1. 1T-LiTiS<sub>2</sub> in P-3m1: r2SCAN Curie Weiss temperature 254 K
2. Zn3O(SO4)2 in P21/m, C on O's site, site 2e at 0.63 0.25 0.26: DD-RSH-CAM transition level above valence band (+2/+1) 3.49 eV, transition level below conduction band (+2/+1) 4.86 eV, transition level above valence band (+1/0) 4.10 eV, transition level below conduction band (+1/0) 4.25 eV, transition level above valence band (0/-1) 5.26 eV, transition level below conduction band (0/-1) 3.09 eV
3. chalcopyrite-type ZnSnP<sub>2</sub>: r2SCAN Frohlich mass (hole) 0.45 m_e, Frohlich mass (electron) 0.10 m_e
4. La<sub>4</sub>Te<sub>3</sub> in I-43d: r2SCAN+rVV10 energy of formation -1.55 eV/atom
5. Sc<sub>3</sub>Ru<sub>3</sub>Ge<sub>2</sub>B in P-62m: r2SCAN field gradient Vzz (B) 0.00 ×10²¹ V/m²
6. CsDyCdSe<sub>3</sub> in Cmcm: LDA energy of formation -1.38 eV/atom
7. Ti<sub>5</sub>Ge<sub>3</sub> in P6<sub>3</sub>/mcm, dilute-limit Cu incorporation: r2SCAN (remark: it replaces Ge) heat of solution at saturation 0.34 eV, change of volume -1.9 Å³ per solute atom
8. ZrP<sub>2</sub>Se<sub>6</sub> in P4<sub>2</sub>/m: r2SCAN bulk modulus 22 GPa